Computed values

At the DFT-PBEsol level, PdSSe in P2₁/c shows a unit cell volume (Z = 4) of 242.7 Å³.
At the DFT-r2SCAN level, CuLi₂O₄Ta in P2/c shows a unit cell volume of 337.6 Å³, a number of atoms in the cell of 32 and a volume per atom of 10.55 Å³.
At the DFT-HSE06 level, Al6Si5 in R-3c shows a cell volume V (hexagonal axes) of 1264 Å³ and a number of formula units Z of 6.
According to DFT-PBEsol, V2CGe in R3m has a volume of the conventional unit cell (hexagonal axes) of 137.9 Å³ and a number of atoms in the cell of 12.
At the DFT-HSE06 level, Mo₃NbW in Cmcm shows a conventional cell volume (Z = 4) of 318.0 Å³ and a volume per atom of 15.90 Å³.
According to DFT-PBEsol, AuCl₂Na in Amm2 has a conventional cell volume (Z = 2) of 172.7 Å³ and a volume per atom of 21.59 Å³.
At the DFT-PBEsol level, Pb2HfSnO6 in P4mm shows a unit cell volume of 138.8 Å³ and a number of formula units Z of 1.
At the PBE+U level, Na4TlMnO4 in Pmn21 shows a unit cell volume of 307.6 Å³ and a number of atoms in the cell of 20.
At the DFT-r2SCAN level, CsSbS2 in R3m shows a volume of the unit cell (hexagonal axes) of 352.6 Å³ and a number of atoms in the cell of 12.
At the DFT-r2SCAN level, alpha-PbO2 in Pbcn shows a cell volume V (Z = 4) of 165.3 Å³.
At the BLYP level, Al₃Au₂Ba in P6/mmm shows a cell volume V of 138.5 Å³ and a number of formula units Z of 1.
According to DFT-PBE, Al₂Ru in I4/mmm has a unit cell volume of 84.38 Å³ and a number of formula units Z of 2.
At the rVV10 level, ReS₈Sn₂V in Imm2 shows a cell volume of 490.0 Å³ and a number of formula units Z of 2.
According to PBE0+SOC, Li₂O₆SSi in R3 has a volume of the unit cell (hexagonal axes, Z = 3) of 249.9 Å³ and a volume per atom of 8.330 Å³.
According to DFT-r2SCAN, Sc2Ti2Cu2O in I4/mmm has a unit cell volume of 216.0 Å³, a number of formula units Z of 2 and a volume per atom of 15.43 Å³.
At the PBEsol0 level, Hf₃O₈Pb in Immm shows a conventional cell volume of 302.8 Å³ and a number of formula units Z of 2.
At the WC level, CeO in Fm-3m shows a unit cell volume (Z = 4) of 119.7 Å³.
According to DFT-PBEsol, BaTe3 in P-421m has a volume of the unit cell (8 atoms) of 263.6 Å³ and a volume per atom of 32.95 Å³.
According to DFT-PBE, fcc Ir in Fm-3m has a unit cell volume (4 atoms) of 57.70 Å³.
At the PET-OMat-S (machine-learned potential) level, B₃W₂ in Cmcm shows a cell volume (20 atoms) of 190.6 Å³.
According to DFT-PBEsol, C₅HfSi₄ in R3m has a unit cell volume (hexagonal axes) of 340.0 Å³ and a number of formula units Z of 3.
According to DFT-r2SCAN, Au₂GaInLa₂Zn₄ in C222 has a cell volume V (20 atoms) of 415.1 Å³.
According to DFT-r2SCAN, EuNa₈Sn₆ in P2₁/m has a volume of the conventional unit cell of 941.4 Å³ and a number of formula units Z of 2.
According to r2SCAN+U, Ge₂O₆V in C2/c has a volume of the unit cell (Z = 4) of 453.2 Å³ and a volume per atom of 12.59 Å³.
At the DFT-r2SCAN level, Lu₇Ni₈Zn₁₄ in Fm3̄m shows a cell volume of 1835 Å³ and a number of atoms in the cell of 116.
According to DFT-r2SCAN, Sc2InAlN4 in Cmmm has a cell volume V of 176.0 Å³ and a number of formula units Z of 2.
According to DFT-PBEsol, MoTi₂ in Fmmm has a cell volume of 191.5 Å³ and a number of formula units Z of 4.
According to MACE-MPA-0 (machine-learned potential), magnesium metavanadate in Amm2 has a unit cell volume (18 atoms) of 284.1 Å³.
According to PET-OMat-S+D3(BJ) (machine-learned potential), AlGaIn₃Sb₅ in Cm has a unit cell volume of 649.5 Å³ and a number of formula units Z of 2.
At the DFT-r2SCAN level, NdCo2Ge2 in I4/mmm shows a unit-cell volume (Z = 2) of 166.5 Å³.
According to DFT-PBEsol, YLu2Cd3 in P-3m1 has a unit-cell volume of 144.5 Å³, a number of atoms in the cell of 6 and a volume per atom of 24.09 Å³.
According to r2SCAN+rVV10, Ba3ThS7 in Imm2 has a cell volume V (22 atoms) of 620.4 Å³.